Crystal & Functional & Grain boundary segregation free energy [eV] & E_seg,min [eV] & Volume misfit of the solute atom [Å3] \\
\hline
Os dissolved in Al at 700 K & r²SCAN & -0.486 & -0.595 & -7.95 \\
Ir dissolved in Ag at 900 K & r²SCAN & -0.016 & -0.012 & -4.50 \\